DFT results

We ran r2SCAN+rVV10 on Ni(111) deposited on pseudobrookite-structured Ta3N5(011) (remark: this method failed its lab check) and found that its interfacial cleavage energy is 1.99 J m-2, its work of adhesion (capped at twice the metal surface energy) is 1.99 J m-2 and its contact angle is 101 deg.